Calculated properties

compound & symmetry & theory & unit cell volume [Å³] & number of formula units Z & volume per atom [Å³] \\
\hline
Ca2Pb3SnSb2 & P-4m2 & PET-OMAD-S (machine-learned potential) & 220.8 & 1 & 27.61 \\